Calculated properties

Calculations on Mg2STe (Pmc21) with vdW-DF3-opt2 yield a unit cell volume of 221.7 Å³ and a number of atoms in the cell of 8.
With r²SCAN, we obtain for Ti8Pd2CoCu intermetallic (C2/m, No. 12) a unit cell volume of 369.1 Å³, a number of atoms in the cell of 24 and a volume per atom of 15.38 Å³.